1. La₂NiSn₄(100) slab (space group Amm2), NM calculation: DFT-r2SCAN surface energy per unit area 0.90 J/m²
2. Ba₂CdS₃(111) slab (space group Pnma): r2SCAN+rVV10 surface energy per unit area 0.73 J/m²
3. CaO(101̄1) slab (space group P6₃/mmc), t_film = 8.3 Å: DFT-PBEsol surface energy per unit area 1.25 J/m² [experimental value: CaO (Fm-3m): mean surface energy 1.31 J/m² (298 K, surface enthalpy)]
4. LaScTiIr₂(100) slab (space group I4̄m2), t_film = 8.5 Å: r2SCAN+D3(BJ)-ATM surface energy per unit area 1.60 J/m²
5. Sc₆Al₂N(110) slab (space group Fm3̄m), top layer half a plane of Sc, then Sc₂Al₂N: DFT-r2SCAN surface energy per unit area 1.57 J/m²
6. Sc₂IrGa(001) slab (space group P4/mmm): DFT-r2SCAN surface energy per unit area 1.48 J/m²
7. BaSc₂RuGe(001) slab (space group P4/nmm): DFT-r2SCAN surface energy per unit area 0.26 J/m²
8. WMn₂B₄(114) slab (space group Immm): DFT-r2SCAN surface energy per unit area 2.16 J/m²